Simulation summary

1. Hf3FeRh2 (space group P4/mmm): DFT-r2SCAN (remark: without LO-TO splitting) highest Γ-point phonon frequency 197 1/cm
2. Nb5Ga4 (space group P63/mcm): DFT-r2SCAN spectral extent of optical hyperbolicity 0.00 eV, mean imaginary dielectric constant ε₂ due to interband transitions at wavelengths of 800 to 2500 nm 42
3. Rb2BaSnSe4 (space group I-42m): r2SCAN+rVV10 convex hull distance ΔE_hull 10 meV/atom, E_coh per atom 3.66 eV/atom, density ρ 4.72 g/cm3, heat of formation with spin-orbit effects included -1.385 eV/atom
4. Ti3InC4 (space group Pm-3m): DFT-r2SCAN total magnetic moment per atom 0.00 μB per atom